Cu6Br5Cl in P3m1 / r²SCAN+rVV10 shifted to the HSE06 gap / ordinary refractive index at 589 nm: 2.16 / refractive index at 589 nm for light polarized along c: 2.23
cubic Rb2Sr2C3O9 in I213, no. 199 / r²SCAN / frequency of the most intense Raman mode: 1083 1/cm / percentage contribution of the strongest mode to the total integrated Raman intensity: 25 / Raman efficiency of the strongest peak: 31 ×10⁻⁹ per cm per sr / total Raman scattering efficiency: 120 ×10⁻⁹ per cm per sr / average high-frequency dielectric constant ε∞: 2.52
EuMgRh in P-62m / r²SCAN / europium 5d occupation number per atom: 1.9 / DOS-weighted average of E − EF over occupied Eu 5d states: -2.04 eV / europium 4f occupation number per atom: 6.8 / DOS-weighted average of E − EF over occupied Eu 4f states: -0.32 eV / rhodium 4d occupation number per atom: 8.7 / DOS-weighted average of E − EF over occupied Rh 4d states: -1.88 eV
trigonal Mg2SrAs2 in P-3m1, no. 164, face: (1 1 0) / a search for surface states (r²SCAN) / calculated portion of the bandgap spanned by surface states: 0.02 eV / calculated extension of filled surface states into the gap from the valence band edge: 0.00 eV / calculated energy depth to which empty surface states extend into the bandgap: 0.02 eV
monoclinic La4COS2 in P2/m, no. 10 / r²SCAN / electric field gradient Vzz at C: 0.39 ×10²¹ V/m² / quadrupole asymmetry parameter for carbon: 0.32 / electric field gradient Vzz at O: -0.87 ×10²¹ V/m² / quadrupole asymmetry parameter for oxygen: 0.46 / magnitude of CQ(O): 0.541 MHz / highest NQR transition frequency for O: 0.156 MHz
monoclinic MnMgBr4 in P2/m, no. 10 / r²SCAN+U+rVV10 / mean net atomic charge of Mg from Bader analysis: 1.71 e / mean net atomic charge of Mn from Bader analysis: 1.35 e / mean net atomic charge of Br from Bader analysis: -0.77 e
hexagonal Sn3ZnSr2 in P63/mmc, no. 194 / PBEsol + spin-orbit coupling / ħΩ_p: 1.5 eV / vF,rms: 0.43 ×10⁶ m/s / electron–phonon coupling-weighted log-average phonon energy ħω_log: 8.6 meV / λ-weighted rms phonon frequency √⟨ω²⟩: 11 meV / EPC constant λ × second moment of the phonon energy ⟨ω²⟩: 22 meV² / phonon energy at which the cumulative electron-phonon coupling λ(ω) reaches half its total: 8.5 meV
Ta2FeB2 in P4/mbm / r²SCAN / crystallographic density Dx: 12.97 g/cm^3 / decomposition energy ΔEd (compound minus competing phases): -12 meV/atom / crystal binding energy relative to isolated atoms: 7.28 eV per atom / DOS at the Fermi level: 0.32 per eV per atom
SrTa2O6 in C2/m, at 300 K / r²SCAN / a-axis lattice thermal conductivity of a single 100 nm grain: 3.4 W/mK / single-grain lattice thermal conductivity κl (b axis, 100 nm grain): 7.4 W/mK / intragranular κ_lat along the c axis (grain size 100 nm): 2.7 W/mK
rhombohedral LiBr3 in R-3m, no. 166 / r²SCAN+rVV10 / crystal binding energy relative to isolated atoms: 2.35 eV per atom / crystallographic density Dx: 3.71 g/cm^3
rhombohedral MoSc3O6 in R-3, no. 148 / r²SCAN+U, with HSE06's ε∞ / ω_max(Γ) with LO–TO splitting: 724 1/cm
rhombohedral TiFeBiSrO6 in R3, no. 146 / optB88-vdW+U (remark: not the ground state) / maximum local spin moment: 4.236 Bohr magnetons
Sr(BH4)2 in Pbcn / r²SCAN / hole mass parallel to the c-axis: 1.8 mₑ / m*h,b: 1.8 mₑ / hole effective mass along [100]: 2.0 mₑ
Ti4Rh5Zn in P4/mmm / r²SCAN / ε2^inter(3 eV): 22 / ε2^inter(5 eV): 12
monoclinic ordered Sr1.5Ca1.5Ga2As4 in C2, no. 5 / HSE / highest Γ-point phonon frequency of the simulation cell: 254.0 1/cm / energy relative to the composition-weighted average of Ca3Ga2As4 and Sr3Ga2As4 in their C2/c forms: 5.931 meV/atom
P6/mmm NbB2(0001) on Fdd2 Sr3P4(100) / r²SCAN+rVV10 (remark: this method failed a lab check: work of separation) / work of separation: 2.68 J/m^2